Simulation summary

CaLa3Ge2 (space group No. 26)
functional: r2SCAN
net magnetization: 0.48 μB per atom

LiVF5 (space group C2/c)
functional: r2SCAN
remark: the magnetic order is undecided
net magnetization: 0.14 μB per atom

CoRh (space group No. 62)
functional: r2SCAN
net magnetization: 1.46 μB per atom

Ba2Ag2NpS5 (space group No. 12)
functional: r2SCAN+rVV10
net magnetization: 0.30 μB per atom